| Compound | Symmetry | System | Method | Defect formation energy E_form of a closely spaced antisite pair [eV] |
|---|---|---|---|---|
| Gd11O24Y5 | C2, No. 5 | Gd–Y antisite pair, charge: 0 | r2SCAN | 0.00 |
| Sr4RuO6 | R-3c | Ru and Sr on each other's sites, charge: 0 | r2SCAN | 3.02 |
| CoPTi | Pnma, No. 62 | Co–Ti antisite pair, charge: 0 | r2SCAN | 3.59 |
| η-Al2NNiTi3 | - | Al–Ni antisite pair, charge: 0 | r2SCAN | 1.43 |